First-principles data

1. BaGe3 [P6_3/mmc]: r2SCAN net moment 0.00 μB per formula unit